At the r²SCAN level, Ba3CaSi2O9 [P-3m1, trigonal] shows a density of 5.636 g/cc, a mean nearest-neighbour (NN) spacing of 2.028 Å, an a of 5.637 Å, a lattice parameter c of 6.982 Å and a mean distance between the silicon site and the 6 closest atoms of 1.859 Å.